| Crystal | Space group | measured | Theory | Result |
|---|---|---|---|---|
| Li2PaTi2S6 | C2/m | - | r2SCAN meta-GGA | highest spin moment in any atom-centred sphere 0.90 μB |
| cesium silver cerium bromide CsAgCeBr₅ | C2/c | - | r2SCAN+U | highest spin moment in any atom-centred sphere 1.01 μB; average spin splitting in the highest 1 eV of occupied states 0.003 eV; average spin splitting in the lowest 1 eV of unoccupied states 0.005 eV; energy difference E_non-AM − EAM between the most stable non-altermagnetic and altermagnetic orders 0.0 meV per magnetic atom |
| YMnRu intermetallic | Imma | - | r2SCAN meta-GGA | highest spin moment in any atom-centred sphere 3.58 μB; average spin splitting in the highest 1 eV of occupied states 0.154 eV; average spin splitting in the lowest 1 eV of unoccupied states 0.23 eV; largest transport spin polarization 8 %; energy difference E_non-AM − EAM between the most stable non-altermagnetic and altermagnetic orders 59 meV per magnetic atom |
| SrVSi₂O₆ | C2/c | - | r2SCAN+U | highest spin moment in any atom-centred sphere 2.26 μB |
| TlNiAsO4 | R-3 | - | r2SCAN+U | highest spin moment in any atom-centred sphere 1.71 μB |
| thallium iron palladium chloride TlFe₂PdCl₈ | C2/m | - | r2SCAN+U+rVV10 | highest spin moment in any atom-centred sphere 3.82 μB |
| niobium triiodide (NbI₃) | C2/m | - | r2SCAN+rVV10 | highest spin moment in any atom-centred sphere 1.14 μB |
| potassium copper chromium chloride KCuCrCl₆ | C2 | - | r2SCAN+U+rVV10 | highest spin moment in any atom-centred sphere 2.70 μB |
| Cu6MgOF11 | P1 | - | r2SCAN+U | highest spin moment in any atom-centred sphere 0.77 μB |
| ZnNi₂O₃(O₂) | C2/m | - | r2SCAN+U | highest spin moment in any atom-centred sphere 1.42 μB |
| strontium ruthenium oxide Sr₂RuO₅ | Pnma | - | r2SCAN meta-GGA | highest spin moment in any atom-centred sphere 0.93 μB; energy difference E_non-AM − EAM between the most stable non-altermagnetic and altermagnetic orders -13 meV per magnetic atom |
| Mg14CoFeO16 | P4/mmm | - | r2SCAN+U | highest spin moment in any atom-centred sphere 3.43 μB |
| strontium rhodium antimonide SrRh₂Sb₂ | P4/nmm | - | r2SCAN meta-GGA | highest spin moment in any atom-centred sphere 0.31 μB |
| copper(II) tantalate (CuTa₂O₆) | Imm2 | - | r2SCAN+U | highest spin moment in any atom-centred sphere 0.70 μB |
| gadolinium magnesium carbide Gd₆Mg₂₃C | Fm-3m | - | r2SCAN meta-GGA | highest spin moment in any atom-centred sphere 7.11 μB; energy difference E_non-AM − EAM between the most stable non-altermagnetic and altermagnetic orders -50 meV per magnetic atom |
| cesium lithium plutonium selenide CsLiPu₂Se₄ | Cmcm | - | r2SCAN+rVV10 | highest spin moment in any atom-centred sphere 4.81 μB |
| TiCuAu₄ intermetallic | Pmmm | - | r2SCAN meta-GGA | highest spin moment in any atom-centred sphere 0.67 μB |
| yttrium niobium germanide YNbGe | I4/mmm | - | r2SCAN meta-GGA | highest spin moment in any atom-centred sphere 0.19 μB |
| CaCo4B | P6/mmm | - | r2SCAN meta-GGA | highest spin moment in any atom-centred sphere 2.09 μB; energy difference E_non-AM − EAM between the most stable non-altermagnetic and altermagnetic orders -150 meV per magnetic atom |
| MnPt2Cu5 | Pbam | - | r2SCAN meta-GGA | highest spin moment in any atom-centred sphere 3.98 μB; average spin splitting in the highest 1 eV of occupied states 0.042 eV; average spin splitting in the lowest 1 eV of unoccupied states 0.081 eV; largest transport spin polarization 6 %; energy difference E_non-AM − EAM between the most stable non-altermagnetic and altermagnetic orders 4.0 meV per magnetic atom |
| NpHBr₂ | P6₃/mmc | - | r2SCAN+rVV10 | highest spin moment in any atom-centred sphere 3.31 μB |
| Bi2FeSnO6 | P21/c | - | r2SCAN+U | highest spin moment in any atom-centred sphere 3.45 μB; average spin splitting in the highest 1 eV of occupied states 0.026 eV; average spin splitting in the lowest 1 eV of unoccupied states 0.045 eV; energy difference E_non-AM − EAM between the most stable non-altermagnetic and altermagnetic orders 1.3 meV per magnetic atom |
| WFeAl intermetallic | I4mm | - | r2SCAN meta-GGA | highest spin moment in any atom-centred sphere 1.70 μB |
| cerium gold germanide CeAu₂Ge₂ | C2/m | CeAu2Ge2 (I4/mmm): ordered moment = 1.88 μB (for Ce) | r2SCAN meta-GGA | highest spin moment in any atom-centred sphere 1.04 μB |
| Mn₂NiPd₆ intermetallic | Fmmm | - | r2SCAN meta-GGA | highest spin moment in any atom-centred sphere 4.03 μB |
| beta-copper hypophosphite | - | - | r2SCAN+rVV10 | highest spin moment in any atom-centred sphere 0.72 μB; average spin splitting in the highest 1 eV of occupied states 0.003 eV; average spin splitting in the lowest 1 eV of unoccupied states 0.00 eV; energy difference E_non-AM − EAM between the most stable non-altermagnetic and altermagnetic orders 0.1 meV per magnetic atom |
| rubidium rhenium fluoride Rb₂ReF₆ | P-3m1 | - | r2SCAN meta-GGA | highest spin moment in any atom-centred sphere 1.47 μB |
| strontium iron nitride SrFeN₃ | Cmcm | - | r2SCAN meta-GGA | highest spin moment in any atom-centred sphere 2.39 μB |
| LaVSn | P4/nmm | - | r2SCAN meta-GGA | highest spin moment in any atom-centred sphere 2.80 μB |
| Rb₂Mn₂C₁₂O₁₂·2H₂O | P2₁/c | - | r2SCAN+rVV10 | highest spin moment in any atom-centred sphere 4.13 μB; energy difference E_non-AM − EAM between the most stable non-altermagnetic and altermagnetic orders -2.1 meV per magnetic atom |
| mercury iron chloride HgFeCl₁₄ | C2 | - | r2SCAN+rVV10 | highest spin moment in any atom-centred sphere 3.10 μB |
| MgMnGaO4 | P4122 | - | r2SCAN+U | highest spin moment in any atom-centred sphere 3.37 μB; energy difference E_non-AM − EAM between the most stable non-altermagnetic and altermagnetic orders -2.0 meV per magnetic atom |